Computed values

Zn2Al [I4/mmm] / r2SCAN meta-GGA / hull distance 39 meV atom⁻¹ / energy of cohesion 2.14 eV per atom / density of states at the Fermi level 0.28 per eV per atom / bare linear specific-heat coefficient γ_b 1.95 mJ/(mol K²) / ρ_calc 5.81 g/cm³
monoclinic Cr3N2 [C2/m] / r2SCAN meta-GGA / hull distance 265 meV atom⁻¹ / energy of cohesion 4.43 eV per atom / density of states at the Fermi level 0.40 per eV per atom / bare linear specific-heat coefficient γ_b 4.65 mJ/(mol K²) / ρ_calc 6.31 g/cm³
Ag4Co2F9 [C2/c] / r²SCAN+U / hull distance 56 meV atom⁻¹ / density of states at the Fermi level 0.41 per eV per atom / bare linear specific-heat coefficient γ_b 14.5 mJ/(mol K²) / ρ_calc 5.64 g/cm³
rhombohedral Pd15P2 [R-3] / r2SCAN meta-GGA / hull distance 3 meV atom⁻¹ / energy of cohesion 4.29 eV per atom / density of states at the Fermi level 0.35 per eV per atom / bare linear specific-heat coefficient γ_b 13.8 mJ/(mol K²) / ρ_calc 10.83 g/cm³
monoclinic Hf2TiNi2Pd2As4 [Pm] / r2SCAN meta-GGA / hull distance 13 meV atom⁻¹ / energy of cohesion 5.02 eV per atom / density of states at the Fermi level 0.09 per eV per atom / bare linear specific-heat coefficient γ_b 2.4 mJ/(mol K²) / ρ_calc 9.48 g/cm³ / E_form (SOC) -0.796 eV per atom
monoclinic Rh7Bi4S4 [C2/m] / r2SCAN meta-GGA / hull distance 8 meV atom⁻¹ / energy of cohesion 4.34 eV per atom / density of states at the Fermi level 0.51 per eV per atom / bare linear specific-heat coefficient γ_b 18.0 mJ/(mol K²) / ρ_calc 9.69 g/cm³ / E_form (SOC) -0.365 eV per atom
Sr2ZnGeSi2 [P63/mmc] / r2SCAN meta-GGA / hull distance 43 meV atom⁻¹ / energy of cohesion 3.54 eV per atom / density of states at the Fermi level 0.33 per eV per atom / bare linear specific-heat coefficient γ_b 4.68 mJ/(mol K²) / ρ_calc 4.30 g/cm³
monoclinic Na3Mn2ZrTe6 [C2/m] / r²SCAN+rVV10 / hull distance 26 meV atom⁻¹ / energy of cohesion 3.49 eV per atom / density of states at the Fermi level 0.34 per eV per atom / bare linear specific-heat coefficient γ_b 9.7 mJ/(mol K²) / ρ_calc 5.17 g/cm³ / E_form (SOC) -0.874 eV per atom